First-principles data

formula  space group  theory  B/G  longitudinal sound velocity [km s⁻¹]  shear sound velocity [km s⁻¹]  average elastic wave velocity v$_{m}$ [km s⁻¹]  T$_{D}$ [K]  minimum lattice thermal conductivity [W/mK]
CaAs$_{2}$O$_{6}$  P6$_{3}$/mcm, hexagonal  r2SCAN  2.06  6.93  3.76  4.20  553  1.6